Calculated properties

With r2SCAN-L, we obtain for Al2Ni3PdTa2 (P3m1) (lattice parameters set to Zr2PdNi3Al2 values) (remark: doubtful: the average over energy may be far from the value at the Fermi level itself, and can even change the other way) a mean density of states in a window of roughly ±0.2 eV centred on E_F of 0.638 states/eV per atom.
Calculations on RuSc6Se2 (P-62m) with DFT-HSE06 yield a mean density of states in a window of roughly ±0.2 eV centred on E_F of 0.554 states/eV per atom.
Calculations on ZrPb (Cmcm) with HISS yield a mean density of states in a window of roughly ±0.2 eV centred on E_F of 0.387 states/eV per atom and an average v_F of 3.830 10⁵ m/s.
Calculations on ZrFeRhGa (F-43m) (+1.5% biaxial strain in the (001) plane, other dimensions held) with DFT-PBEsol yield a mean density of states in a window of roughly ±0.2 eV centred on E_F of 0.176 states/eV per atom, an average v_F of 2.734 10⁵ m/s, a strain-induced change in total energy of 8.737 meV/atom and an average in-plane stress (σ_xx + σ_yy)/2 (tensile > 0) of 6.307 GPa.
With DFT (LDA), we obtain for Nb3Se2Te4 (P3m1) a mean density of states in a window of roughly ±0.2 eV centred on E_F of 1.005 states/eV per atom.
With LAK, we obtain for Zn5Ag (Cmmm) a mean density of states in a window of roughly ±0.2 eV centred on E_F of 0.260 states/eV per atom.
Calculations on Ge2Si3C3 (P3m1) ([11-20], [1-100] shear strain component = +4.5%) with AM05 yield a mean density of states in a window of roughly ±0.2 eV centred on E_F of 0.302 states/eV per atom, a strain-induced change in total energy of -0.238 meV/atom and a stress in shear of 3.861 GPa.
Calculations on CuNi2Ru3 (P4mm) (ε_biax = -2.25% in the (001) plane, all other strains zero) with DFT-r2SCAN yield a mean density of states in a window of roughly ±0.2 eV centred on E_F of 1.130 states/eV per atom, a strain-induced change in total energy of 23.77 meV/atom and an average in-plane stress (σ_xx + σ_yy)/2 (tensile > 0) of -14.29 GPa.
With DFT-r2SCAN, we obtain for Ge3Se2S (Amm2) (biaxial ε_∥ = +1.6%, (001) plane) a mean density of states in a window of roughly ±0.2 eV centred on E_F of 0.060 states/eV per atom.
Calculations on Nb3Hf2N4 (P-3m1) (lattice parameters set to Hf2Zr3N4 values) with DFT-PBEsol yield a mean density of states in a window of roughly ±0.2 eV centred on E_F of 0.373 states/eV per atom.
Calculations on ZnCu2AgSc4 (R-3m) with DFT-HSE06 yield a mean density of states in a window of roughly ±0.2 eV centred on E_F of 0.539 states/eV per atom, a Voigt–Reuss–Hill shear modulus of 43.41 GPa, a Young's modulus E in the Hill approximation of 111.2 GPa, a single-crystal elastic constant C11 of 150.1 GPa, a single-crystal elastic constant C12 of 56.40 GPa and a single-crystal elastic constant C13 of 47.34 GPa.
With DFT-r2SCAN, we obtain for SnPtY (P6_3mc) a mean density of states in a window of roughly ±0.2 eV centred on E_F of 0.571 states/eV per atom.
With rev-vdW-DF2, we obtain for 1T-tantalum disulfide a mean density of states in a window of roughly ±0.2 eV centred on E_F of 0.493 states/eV per atom and an average v_F of 5.327 10⁵ m/s.
With vdW-DF-cx, we obtain for CdMgSTe (Amm2) a mean density of states in a window of roughly ±0.2 eV centred on E_F of 0.143 states/eV per atom.
Calculations on Fe4WTa5 (P4/mmm) (P = 3 GPa) with DFT-HSE06 yield a mean density of states in a window of roughly ±0.2 eV centred on E_F of 0.517 states/eV per atom, a spin polarisation near the Fermi level of 29.39 % and a highest spin moment of any atom of 2.553 μB.
With DFT-PBEsol, we obtain for RhNb3 (Fm-3m) a mean density of states in a window of roughly ±0.2 eV centred on E_F of 0.661 states/eV per atom and an average v_F of 3.628 10⁵ m/s.